(11-20)-oriented Fe2Si surface (#189), top layer Fe, then 3 Si; DFT-r2SCAN; E_vac − EF: 4.64 eV
(111)-oriented AlCr5Se8 surface (#216), top layer Cr, then 4 Se; DFT-r2SCAN; E_vac − EF: 6.10 eV
(100)-oriented Hf3CoGa3 surface (#12), 9.3 Å thin film; DFT-HSE06; E_vac − EF: 3.84 eV
(10-10)-oriented GdAgGe surface (#189), top layer Ag, then Ge; DFT-r2SCAN; E_vac − EF: 4.12 eV
(210)-oriented A15 Mo3Ir surface; DFT-PBEsol; E_vac − EF: 4.58 eV
(010)-oriented CaMg2Rh surface (#62); DFT-r2SCAN; E_vac − EF: 3.26 eV
SrPd2Bi2 (P21/m), (001) surface, ending in Pd over Bi; r2SCAN+rVV10; E_vac − EF: 4.37 eV
(100)-oriented YAu2Ga2 surface (#139), 7.9 Å thin film; r2SCAN+SOC; E_vac − EF: 4.18 eV
(10-11)-oriented Ag6ZrF12 surface (#148), top layer F, then AgF; DFT-r2SCAN; E_vac − EF: 6.21 eV
(10-10)-oriented UPdGa surface (#189), top layer half a plane of UPdGa, then Ga; DFT-r2SCAN; E_vac − EF: 3.23 eV
RuIr2NiAl4 (P4mm), (110) surface, 4.2 Å film; SOGGA; E_vac − EF: 4.91 eV
ZrMoAl6 (P4/mmm), (101) surface; DFT-r2SCAN; E_vac − EF: 4.27 eV